rhombohedral Al3AuZr2 (R-3m) by EAM (force field) -> cell volume V (hexagonal axes, 18 atoms) 340.8 Å³
LaGdO2I2 (P4mm) by r²SCAN+rVV10 -> cell volume V (Z = 1) 151.3 Å³
hexagonal Ni3Co3Hf2Si4 (P6/mmm) by r2SCAN -> cell volume V (Z = 1) 150.6 Å³
RbLiSnBrCl5 (P1) by r2SCAN -> cell volume V 275.6 Å³, number of formula units Z 1, volume per atom 30.63 Å³
body-centered tetragonal In by PBEsol -> cell volume V (2 atoms) 51.18 Å³, volume per atom 25.59 Å³
Li2InGaSn2 (P-4m2) by r2SCAN -> cell volume V 141.0 Å³, number of atoms in the cell 6
Be4Si2O7(OH)2 (Cmc21) by r2SCAN -> cell volume V (68 atoms) 607.2 Å³
tetragonal LaSi2 (P42/mmc) by r2SCAN -> cell volume V (Z = 4) 260.9 Å³
tetragonal Hf3Ca4O10 (I4/mmm) by r2SCAN -> cell volume V 465.7 Å³, number of atoms in the cell 34
cubic PdRuLa2 (Fm-3m) by PET-OMat-S (machine-learned potential) -> cell volume V 379.0 Å³, number of atoms in the cell 16
Ge2TeSe (P21/c) by r²SCAN+rVV10 -> cell volume V 420.8 Å³, number of formula units Z 4, volume per atom 26.30 Å³
tetragonal Mg3SSe2 (I-4m2) by PET-OMat-S (machine-learned potential) -> cell volume V 307.5 Å³, number of formula units Z 2
tetragonal BeK2O2 (I4/mmm) by PBEsol -> cell volume V 179.2 Å³, number of formula units Z 2, volume per atom 17.92 Å³
Sc2Hf5Nb3C10 (C2/m) by r2SCAN -> cell volume V 483.2 Å³, number of formula units Z 2, volume per atom 12.08 Å³
trigonal KCsAsH (P3m1) by HSE06 -> cell volume V 138.6 Å³, number of formula units Z 1, volume per atom 34.65 Å³
hexagonal Al2NiHf6 (P-62m) by PBEsol -> cell volume V 170.9 Å³, number of formula units Z 1
monoclinic TaLa2SbO8 (P2) by HSE06 -> cell volume V (Z = 1) 166.6 Å³
trigonal V2Cu2MgBaO8 (P-3) by r²SCAN+D3(BJ)-ATM -> cell volume V (Z = 1) 171.5 Å³, volume per atom 12.25 Å³
MgCdTe2 (R3m) by vdW-DF-C09 -> cell volume V (hexagonal axes) 413.3 Å³, number of atoms in the cell 12
rock-salt PbTe (Fm-3m) by LDA -> cell volume V 260.9 Å³, number of formula units Z 4
SnWS2Se2 (P-6m2) by rVV10 -> cell volume V (6 atoms) 133.3 Å³, volume per atom 22.21 Å³
orthorhombic YTe3 (Cmcm) by rev-vdW-DF2 -> cell volume V 479.0 Å³, number of formula units Z 4
tetragonal Al5Ga4Lu3 (P4/mmm) by r2SCAN -> cell volume V 215.3 Å³, number of atoms in the cell 12
PtSeS (P3m1) by rev-vdW-DF2 -> cell volume V 174.6 Å³, number of formula units Z 3, volume per atom 19.40 Å³